DFT results

compound, space group, case, method, result
Al5 Ni4 Ta1, P4/mmm, -, DFT-r2SCAN, per-atom electron population of the occupied Ta(5d) states 4.2; centre of gravity of the occupied Ta 5d states with respect to the Fermi energy -2.49 eV; per-atom electron population of the occupied Ni(3d) states 9.0; centre of gravity of the occupied Ni 3d states with respect to the Fermi energy -2.42 eV; per-atom electron population of the occupied Al(3p) states 2.4; centre of gravity of the occupied Al 3p states with respect to the Fermi energy -4.44 eV
Bi3 O6 Sc1, P2_1/c, CB electrons, HSE06+SOC, maximum PF/τ at 300 K with a Seebeck coefficient of at least 100 μV/K in magnitude 2.9 ×10¹⁰ W/(m K² s)
C2 F1 K1 O4 Sn1, P2_1/c, -, r²SCAN+rVV10, phonon free energy Fph(50 K) 90 meV/atom; phonon free energy Fph(100 K) 87 meV/atom; phonon free energy Fph(200 K) 74 meV/atom; phonon free energy Fph(298 K) 53 meV/atom; phonon free energy Fph(600 K) -42 meV/atom; phonon free energy Fph(1000 K) -219 meV/atom
Cr1 Li4 O6 Sn1, C2, -, r²SCAN+U, effective density of states for holes at T = 300 K 2.5e+20 per cm³; energy separation to the next valence band of the same spin 0.14 eV; depth of the opposite-spin valence-band top below the VBM 0.74 eV